According to r2SCAN with HSE06 band edges, a vacancy on the indium sublattice (V$_\text{In}$) in corundum-type indium sulphide has a zero phonon line (electron capture at charge +3) of 0.73 eV, a relaxation energy (electron capture at charge +3) of 1.34 eV, a mean phonon energy (electron capture at charge +3) of 17 meV, a lower bound on the Huang Rhys factor (electron capture at charge +3) of 79.3 and a classical barrier to nonradiative capture (electron capture at charge +3) of 0.07 eV.